DFT results

- Cr3Si in Pm-3n: DFT-LDA cell volume V 86.80 Å³, number of formula units Z 2
- Mg4Zn3HgAs4 in P1: MACE-MPA-0 (machine-learned potential) (remark: doubtful: it relaxed to a cell whose proportions differ from the given one's by over 8%) unit cell volume 254.9 Å³, number of formula units Z 1, volume per atom 21.24 Å³
- Ir3ScSi7 in R-3c: r2SCAN meta-GGA volume of the conventional unit cell (hexagonal axes, 66 atoms) 975.5 Å³
- Ba3O5Tl4 in R3m: r2SCAN+rVV10 unit cell volume (hexagonal axes) 779.8 Å³, number of formula units Z 3